At the r²SCAN+rVV10 level, Amm2 BaTiO3(010) on F-43m SiGe(110) shows an ideal work of separation of 1.78 J/m^2, a shortest interfacial contact distance of 1.70 Å and an interface dipole Δ of -1.39 eV.
According to r²SCAN+rVV10, P-4m2 HgCdTe2(001) [zincblende (100)] on P4mm BaTiO3(100) has an ideal work of separation of 0.39 J/m^2, a shortest interfacial contact distance of 2.69 Å and an interface dipole Δ of -0.07 eV.